Calculated properties

Crystal	Symmetry	Case	Method	Remark	Result
monoclinic C6H3KN2O4	Cc	p-type transport	r²SCAN + SOC	The holes are so heavy that they may hop rather than move in bands, which the calculation assumes	thermoelectric power (TEP) at 900 K with doping of 1e+18 per cubic centimetre 806 μV/K; thermoelectric power (TEP) at 900 K with doping of 1e+19 per cubic centimetre 608 μV/K; thermoelectric power (TEP) at 900 K with doping of 1e+20 per cubic centimetre 409 μV/K; thermoelectric power (TEP) at 900 K with doping of 1e+21 per cubic centimetre 207 μV/K
KBaSr2CdAsS3	Pm	-	DFT-r2SCAN	-	theoretical minimum direct energy gap 0.99 eV
GeBPO5	Pmmn	-	r²SCAN+rVV10	-	volume per atom 14.9 A^3/atom
TaNiSi	Pnma	-	DFT-r2SCAN	-	enthalpy of formation -0.71 eV atom⁻¹